Computed values

monoclinic NaOH (caustic soda) in P21/m by r2SCAN+rVV10 => K 31 GPa
Sc2MgPd4Ga in R-3m by r2SCAN meta-GGA => Fermi-level density of states 0.51 per eV per atom
RbLiNpO3 in Cmcm by r2SCAN+U => V_zz(Rb) 5.05 ×10²¹ V/m², Rb-site field-gradient asymmetry parameter 0.02, modulus of the rubidium nuclear quadrupole coupling e²Qq/h 16.3 MHz, highest nuclear quadrupole resonance frequency of rubidium 8.15 MHz, V_zz(Li) -0.143 ×10²¹ V/m², Li-site field-gradient asymmetry parameter 0.78
Y2Ni2Ga in Immm by r2SCAN with the coupling to phonons => Sommerfeld coefficient γ (r2SCAN, SOC-corrected where applicable) 9.14 mJ/(mol K²)
orthorhombic ordered Ba0.5Ca0.5O in Pnma by r2SCAN meta-GGA => a-axis lattice thermal conductivity at 300 K (r2SCAN, phonon BTE) 3.09 W/m-K, r2SCAN lattice thermal conductivity κ_L in the b direction at 300 K from the phonon Boltzmann equation 4.66 W/m-K, r2SCAN BTE lattice thermal conductivity along c at 300 K 3.32 W/m-K, thermal-conductivity-weighted median phonon mean free path at 300 K from r2SCAN BTE calculations 22.8 nm, lattice contribution to the thermal conductivity at 300 K (directional average, single isotope per element, r2SCAN + BTE) 3.70 W/m-K, four-phonon scattering fraction for heat-carrying modes at 300 K from the Boltzmann transport equation with r2SCAN 6.9 %
Gd4O4Se3 in Amm2 by r2SCAN meta-GGA => average sound velocity v_m 2.37 km s⁻¹, maximum sound velocity over all directions 5.09 km s⁻¹, min. single-crystal sound speed (all directions) 0.99 km s⁻¹, polycrystalline acoustic impedance 32.4 MRayl, minimum lattice thermal conductivity at 300 K (Cahill model) 0.64 W/m-K
LaSi, (001) film, about 12 Å thick by DFT (PBEsol) => E_vac − E_F 3.20 eV
monoclinic InGaZnO4 (indium gallium zinc oxide) in P2/m, hydrogen in an interstitial position next to zinc on the gallium site, an ordered alloy by PBE0 => donor level (+1/0) above E_v 0.50 eV
glassy Zn–Si–O (31 at.% Zn, 12.7 at.% Si and 56.3 at.% O) by r2SCAN+rVV10 (remark: a learned potential made the glass) => density ρ 4.464 g/cm³, Young's modulus E 89.6 GPa, average cation coordination 4.16, average bond length 1.889 Å, formation energy per atom (E_form) -2.11 eV per atom
tetragonal PdRh2CaB in P4/mmm by r2SCAN meta-GGA => CIELAB lightness 80, a* value 1, color parameter b* -3, CIE 1976 a,b chroma 3
orthorhombic CuSiO3 (copper(II) metasilicate) in Pmma, copper-site phosphorus, 1 in 6 by rVV10 (remark: not the ground state) => total spin magnetic moment of the cell 4 μ_B, largest local magnetic moment (spin contribution) 0.633 μ_B
interface between Ta(110) and HfO2(101) (tetragonal zirconia type) by r2SCAN+rVV10 => metal–substrate distance 1.30 Å
P-62m TaN(10-11) on Pnma NiGe(001) by r2SCAN+rVV10 => work of separation 2.47 J/m², minimum distance across the interface d_min 1.88 Å, interfacial contact potential -0.495 eV
rhombohedral MgSi10C10 in R3m, (11-20) face by r2SCAN meta-GGA => surface energy per unit area 3.04 J/m²
orthorhombic ZnRb2H4 in Pnma, (010) face, H termination above Rb2ZnH2 by r2SCAN meta-GGA => E − E_VBM of occupied surface states 0.16 eV, offset of the empty surface band minimum below the bulk CBM 0.34 eV, isotropic part of the surface stress tensor (positive for tension) 0.0 N/m
tetragonal Al8GaAu4La in I4/mmm by r2SCAN meta-GGA => per-atom electron population of the occupied La(5d) states 2.2, band center ε_5d − E_F of occupied La states -2.51 eV, per-atom electron population of the occupied La(4f) states 0.2, band center ε_4f − E_F of occupied La states -1.72 eV, per-atom electron population of the occupied Au(5d) states 9.5, band center ε_5d − E_F of occupied Au states -6.15 eV
C25H24AgN8O3P in P1 by HSE06 hybrid DFT => theoretical bandgap 4.49 eV
trigonal CuPt4Ni in P3m1 by r2SCAN meta-GGA => incompressibility 236 GPa
orthorhombic Y3SbO7 in Cmcm, (001) face, 2 O termination above YSb and, on the other side, Y2O3 termination above 2 O by r2SCAN meta-GGA => average surface energy 1.37 J/m², offset of the empty surface band minimum below the bulk CBM 0.89 eV, half the trace of the mean surface stress tensor (tensile positive) 0.6 N/m
Ba2PbO3 in P-1 by r2SCAN meta-GGA => ⟨q_Bader⟩(Ba) 1.52 e, ⟨q_Bader⟩(Pb) 1.02 e, ⟨q_Bader⟩(O) -1.35 e
hexagonal Ti2P in P-62m by r2SCAN meta-GGA => plasma energy 2.23 eV, rms Fermi velocity ⟨v_F²⟩^(1/2) 1.81 ×10⁵ m/s, ρ_0λ product 20.9 ×10⁻¹⁶ Ω m², minimum plasma energy ħω_p 1.94 eV, ω_p,max 2.37 eV, ρ × λ (best axis) 19.9 ×10⁻¹⁶ Ω m²
tetragonal SnGa3Au4Ca2 in P-4m2 by r2SCAN meta-GGA => ⟨q_Bader⟩(Ca) 1.47 e, ⟨q_Bader⟩(Au) -1.08 e, ⟨q_Bader⟩(Ga) 0.35 e, ⟨q_Bader⟩(Sn) 0.35 e
tetragonal ordered CdSn0.5Ge0.5P2 in I-4, germanium on the tin site, in the growth that favours it most by r2SCAN with HSE06 band edges => formation energy with the Fermi level at midgap 0.06 eV
SnH4 in C2/c, at 3 GPa by PET-OMat-S+D3(BJ) (machine-learned potential) => frequency of the lowest Γ-point optical mode (negative values denote imaginary frequencies) 61.80 cm⁻¹
hexagonal PtSb(10-10)/cubic Li2O(111) by r2SCAN+rVV10 with HSE06 band edges (remark: this method failed a lab check: a barrier's change between two metals on one substrate) => barrier height Φ_Bn 4.43 eV, barrier height Φ_Bp 2.24 eV
CH8GaN in C2/c by r2SCAN+rVV10 => theoretical bandgap 5.58 eV
magnesium aluminium oxide spinel, aluminum vacancy defect by r2SCAN with HSE06 band edges => ZPL of the conduction-band-to-defect transition (initial charge state -2) 3.50 eV, Franck–Condon shift for electron capture at charge -2 1.28 eV, avg. phonon energy (e⁻ capture at q = -2) 74 meV, Huang–Rhys factor S (lower bound, electron capture, q = -2) 17.2, classical ΔE_b for nonradiative electron capture at charge -2 0.97 eV, PL peak position for radiative electron capture by the -2 charge state 2.22 eV
monoclinic UCu2Rb2S4 in C2/m by r2SCAN meta-GGA => average QTAIM atomic volume of Rb 27.1 Å^3, average QTAIM atomic volume of Cu 13.2 Å^3, average QTAIM atomic volume of U 19.4 Å^3, average QTAIM atomic volume of S 28.2 Å^3
half-Heusler CuMgSb by r2SCAN meta-GGA (remark: metallic, and in good metals electrons carry most of the heat) => electronic thermal conductivity from the Wiedemann–Franz law at 300 K 28 W/m-K, B/G ratio 1.72, speed of longitudinal sound waves 4.77 km s⁻¹, shear-wave speed c_s 2.73 km s⁻¹, Debye velocity 3.04 km s⁻¹, Debye temperature T_D 334 K, κ_ph,min 0.78 W/m-K
hexagonal FeHf6P2 in P-62m by r2SCAN+SOC => orbital magnetic moment of iron with spins along [210] 0.037 μ_B
tetragonal RuW6Ta in P4/mmm by HSE06 hybrid DFT => elastic tensor component C33 500.8 GPa, elastic tensor component C44 138.4 GPa, ν_VRH 0.306, longitudinal wave speed c_L in a polycrystal 5.237 km s⁻¹, transverse elastic wave velocity in the polycrystal 2.768 km s⁻¹, θ_D from elastic constants 367.4 K
orthorhombic VMo3S6Se2 in Imm2, selenium-site tellurium, 1 in 4 by r2SCAN-L (remark: doubtful) => mean density of states in a window of roughly ±0.4 eV centred on E_F 0.353 states/eV per atom